Simulation summary

CaNi2Pd2Pb6 (Amm2) was studied in PBEsol, where its unit cell volume (Z = 2) equals 488.0 Å³.
BaMn₂AmO₅ (P4/mmm) was studied in r²SCAN+U, where its cell volume V equals 121.0 Å³, its number of atoms in the cell equals 9 and its volume per atom equals 13.45 Å³.
Within r2SCAN, NbV₂Mn₆ (I4/mmm) is found to have a cell volume of 260.5 Å³, a number of atoms in the cell of 18 and a volume per atom of 14.47 Å³.
TaWCo₆ (Fm3̄m) was studied in PBEsol, where its unit cell volume (Z = 4) equals 362.3 Å³.
Within GFN1-xTB (tight binding), ordered In₀.₂Ga₀.₈As (I4̄) is found to have a unit cell volume (20 atoms) of 483.7 Å³ and a volume per atom of 24.19 Å³.
K₂AgAuSeS (Cm) was studied in r2SCAN, where its volume of the unit cell equals 631.3 Å³, its number of formula units Z equals 4 and its volume per atom equals 26.30 Å³.
CuGaTe₂ (Pna2₁) was studied in r²SCAN+rVV10, where its unit cell volume equals 430.4 Å³ and its number of formula units Z equals 4.
cubic CsPbBr₃ was studied in PET-OMat-S (machine-learned potential), where its cell volume equals 216.7 Å³ and its number of atoms in the cell equals 5.
Within PBEsol, NiAs-type CuSn (P6₃/mmc) is found to have a cell volume V (4 atoms) of 73.19 Å³ and a volume per atom of 18.30 Å³.
Within r2SCAN, LiNi₂Sn (Fm3̄m) is found to have a unit cell volume (16 atoms) of 209.8 Å³.
Within r²SCAN+rVV10, NaSnN (P6₃mc) is found to have a volume of the unit cell of 103.1 Å³, a number of formula units Z of 2 and a volume per atom of 17.19 Å³.
HfScZr2Cu4Si8 (I4mm) was studied in PBE, where its cell volume (32 atoms) equals 496.6 Å³.
Within HSE06, La₆Sc₄GaAl₄BO₂₄ (I4̄c2) is found to have a cell volume of 2018 Å³, a number of formula units Z of 4 and a volume per atom of 12.61 Å³.
ordered Sn₀.₂₅Si₀.₂₅Ge₀.₅ (P4̄m2) was studied in rSCAN, where its volume of the conventional unit cell equals 99.53 Å³, its number of atoms in the cell equals 4 and its volume per atom equals 24.88 Å³.
Cs3Al2H3F6 (R-3c) was studied in r²SCAN+rVV10, where its cell volume V (hexagonal axes) equals 1391 Å³ and its number of atoms in the cell equals 84.
Within r²SCAN+rVV10, Na₂YbCdSb₂ (Pmc2₁) is found to have a cell volume V (12 atoms) of 324.1 Å³ and a volume per atom of 27.01 Å³.
SnO₂ (P3₁21) was studied in SevenNet-l3i5 (machine-learned potential), where its volume of the conventional unit cell equals 162.2 Å³ and its number of atoms in the cell equals 9.
Within r2SCAN, Pr₂Si₂S₇ (P1̄) is found to have a cell volume of 999.7 Å³ and a number of formula units Z of 4.
MgPtO₃ (P6₃22) was studied in HSE06, where its unit cell volume (Z = 2) equals 114.4 Å³.
Within r²SCAN+rVV10, HfTa₂C₃ (Immm) is found to have a unit cell volume of 137.2 Å³ and a number of atoms in the cell of 12.
HfCr₄ (P4/nmm) was studied in r²SCAN+rVV10, where its unit cell volume equals 147.5 Å³ and its number of formula units Z equals 2.
MgZr₂Cd (P4mm) was studied in r2SCAN, where its unit cell volume equals 88.24 Å³ and its number of formula units Z equals 1.
pilsenite (Bi₄Te₃) was studied in LAK, where its volume of the conventional unit cell (hexagonal axes) equals 829.3 Å³, its number of atoms in the cell equals 21 and its volume per atom equals 39.49 Å³.
Within r2SCAN, GdWN₃ (Pna2₁) is found to have a unit cell volume of 244.8 Å³ and a number of atoms in the cell of 20.